DFT-r2SCAN run on Sc3RuGaAl2Ge2 (Amm2) finished: CIELAB lightness L* = 74, color coordinate a* = 3, b* (CIELAB color) = -5, C* = 6
r²SCAN+rVV10 run on Y3ScSb4 (Cmmm) finished: CIELAB lightness L* = 70, color coordinate a* = 1, b* (CIELAB color) = 1, C* = 1
DFT-r2SCAN run on CoNi5Pt2 (I4/mmm) finished: CIELAB lightness L* = 87, color coordinate a* = 1, b* (CIELAB color) = 4, C* = 4
DFT-r2SCAN run on Sc2Pd2Ga3Al (Cm) finished: CIELAB lightness L* = 78, color coordinate a* = 0.00, b* (CIELAB color) = 3, C* = 3
DFT-r2SCAN run on Mg5CuAg4 (P4/mmm) finished: CIELAB lightness L* = 90, color coordinate a* = -5, b* (CIELAB color) = -4, C* = 6
DFT-r2SCAN run on Ca2Ir4Ga3Ge (P-4m2) finished: CIELAB lightness L* = 82, color coordinate a* = -1, b* (CIELAB color) = 3, C* = 3
DFT-r2SCAN run on Li2ZrSnSe4 (P2/m) finished: CIELAB lightness L* = 62, color coordinate a* = 11, b* (CIELAB color) = 1, C* = 11
DFT-r2SCAN run on PtAuZn2 (Cmmm) finished: CIELAB lightness L* = 82, color coordinate a* = 1, b* (CIELAB color) = 13, C* = 14